PBE0@PBE run on AlB2N3 in I-4m2, (001) biaxial strain, ε = +0.8% finished: computed energy gap = 5.28 eV
GW (G0W0 from r²SCAN) run on double perovskite Ba2MgWO6 in Fm-3m finished: computed energy gap = 4.78 eV
r2SCAN meta-GGA run on Na3Sc(BO3)2 in P-1 finished: computed energy gap = 4.35 eV
HSE06 hybrid DFT run on Hf2N2Te in C2/c finished: computed energy gap = 1.96 eV
HSE06@PBE run on antifluorite lithium sulfide in Fm-3m, (111) biaxial strain, ε = +1.2% finished: computed energy gap = 4.29 eV
HSE06@PBE run on Na4IF3 in Pm-3m finished: computed energy gap = 6.18 eV
HSE06 hybrid DFT run on MgMn3S4 in Pm-3m finished: computed energy gap = 3.12 eV
r2SCAN meta-GGA run on WIr2 in Pnma finished: computed energy gap = 0.00 eV
HSE06 hybrid DFT run on Si2ON2 in Cmc21 finished: computed energy gap = 6.61 eV
HSE06 hybrid DFT run on RbBr3 in P4/mmm finished: computed energy gap = 2.29 eV
r2SCAN meta-GGA run on MgAgAs-type LuNiSb finished: computed energy gap = 0.31 eV
DFT (PBE) run on In7P4As3 in Cm finished: computed energy gap = 0.18 eV
HSE06@PBE run on Na2HgSe2 in I4/mmm finished: computed energy gap = 1.88 eV
r²SCAN+rVV10 run on FeNiSi4 in R-3m finished: computed energy gap = 0.00 eV
HSE06 hybrid DFT run on RbCa2Nb3O10 in P4/mmm finished: computed energy gap = 3.07 eV
HSEsol run on matlockite-type strontium fluoroiodide finished: computed energy gap = 5.46 eV